Computed values

erbium thallium selenide ErTlSe2 in R-3m, no. 166 | PBEsol | unit-cell volume (hexagonal axes, Z = 3): 328.2 Å³
monoclinic barium bismuth oxide in C2/m, no. 12 | revTPSS | conventional cell volume (20 atoms): 333.9 Å³
WC-type VN in P-6m2 | r2SCAN | unit cell volume (2 atoms): 16.98 Å³ | volume per atom: 8.490 Å³
SnGeSe4 in P-42c, no. 112 | r2SCAN | unit-cell volume: 354.3 Å³ | number of formula units Z: 2
intermetallic TaReIr in I41/amd, no. 141 | r2SCAN | volume of the conventional unit cell: 371.3 Å³ | number of formula units Z: 8 | volume per atom: 15.47 Å³
beta-SrCN2 in R-3m | r²SCANh | unit-cell volume (hexagonal axes, 12 atoms): 205.8 Å³ | volume per atom: 17.15 Å³
La4SeS3F4 in Fmm2 | vdW-DF2 | volume of the conventional unit cell (Z = 4): 1042 Å³
Y3Rh2Pt in P4/mmm | r2SCAN | conventional cell volume: 122.0 Å³ | number of atoms in the cell: 6
hafnium titanium selenide HfTi3Se8 in P-3m1, no. 164 | LDA | volume of the unit cell (12 atoms): 248.6 Å³
hafnium molybdenum silicide HfMoSi2 in Pmm2, no. 25 | LDA | unit cell volume (4 atoms): 62.03 Å³
Cu3Te2 in P4mm | MS1 | unit cell volume: 94.11 Å³ | number of atoms in the cell: 5
cadmium lead oxide CdPbO3 in R-3, no. 148 | r2SCAN | cell volume (hexagonal axes, Z = 6): 420.0 Å³
tin ditelluride in R-3m, no. 166 | HSE06+D3(BJ) | cell volume V (hexagonal axes, Z = 3): 264.2 Å³
titanium boride Ti7B12 in Immm, no. 71 | r2SCAN | volume of the conventional unit cell: 339.7 Å³ | number of formula units Z: 2
intermetallic Ru4Co5 in I4/mmm, no. 139 | r²SCAN+rVV10 | unit cell volume: 220.2 Å³ | number of atoms in the cell: 18
intermetallic AgAl in P63/mmc, no. 194 | EAM (force field) (remark: doubtful: it relaxed to a cell whose proportions differ from the given one's by over 8%) | unit cell volume: 67.23 Å³ | number of formula units Z: 2
titanium(III) oxyfluoride in P21/c, no. 14 | PBEsol | volume of the conventional unit cell (Z = 4): 132.6 Å³ | volume per atom: 11.05 Å³
strontium copper indium silicide Sr2Cu2InSi in P4mm, no. 99 | HSE06 | unit cell volume: 146.7 Å³ | number of atoms in the cell: 6
ZrV4N5 in R-3m | PBE | volume of the conventional unit cell (hexagonal axes, 30 atoms): 282.9 Å³
GaAl3P3As in Amm2, no. 38 | PBEsol | cell volume V: 335.8 Å³ | number of formula units Z: 2
iridium(III) fluoride in R-3c, no. 167 | HSE06 | volume of the unit cell (hexagonal axes): 298.6 Å³ | number of atoms in the cell: 24 | volume per atom: 12.44 Å³
scandium indium nitride Sc3InN4 in Pm-3m, no. 221 | PBEsol | cell volume: 92.28 Å³ | number of formula units Z: 1
AgWP2Se6 in C2, no. 5 | LDA | cell volume: 455.2 Å³ | number of atoms in the cell: 20 | volume per atom: 22.76 Å³
Hf2Sn2S5O3 in Cm, no. 8 | r2SCAN | cell volume V (24 atoms): 456.1 Å³